orthorhombic Ca₃GeO (110)/trigonal La₂O₃ (0001) interface by r2SCAN+rVV10 with HSE06 band edges → VBM of Ca₃GeO relative to La₂O₃ 4.33 eV, CBM of Ca₃GeO relative to La₂O₃ -0.336 eV